1. Ta$_{3}$GaSi (space group Pmc2$_{1}$, orthorhombic): r²SCAN total magnetic moment per formula unit 0.00 Bohr magnetons
2. PtPoO$_{4}$ (space group Pnna, orthorhombic): r2SCAN+rVV10 total magnetic moment per formula unit 0.00 Bohr magnetons
3. Er$_{6}$InGa$_{2}$ (space group Immm, orthorhombic): r²SCAN (remark: 4f moments left out) total magnetic moment per formula unit 0.00 Bohr magnetons
4. MnPtNi$_{6}$ (space group P4/mmm, tetragonal): GGA-PBE (remark: another spin order may be lower) total magnetic moment per formula unit 7.36 Bohr magnetons
5. Cs$_{3}$Ag$_{2}$CoCl$_{9}$ (space group P$\bar{3}$m1, trigonal): r2SCAN+U+rVV10 total magnetic moment per formula unit 0.00 Bohr magnetons
6. Co$_{3}$Ni$_{4}$Rh$_{2}$ (space group C2/m, monoclinic): r²SCAN total magnetic moment per formula unit 10.9 Bohr magnetons
7. YTiGe (space group P4/nmm, tetragonal): r²SCAN total magnetic moment per formula unit 0.47 Bohr magnetons
8. gamma-Au$_{5}$Zn$_{8}$: r²SCAN total magnetic moment per formula unit 0.00 Bohr magnetons